ordered Mg0.5Cd0.5S (space group P3m1) | PET-OMAD-S (machine-learned potential) | unit cell volume (4 atoms) 94.55 Å³
Ta2Co2AlP (space group I-42d) | DFT-PBEsol | unit cell volume (Z = 4) 351.7 Å³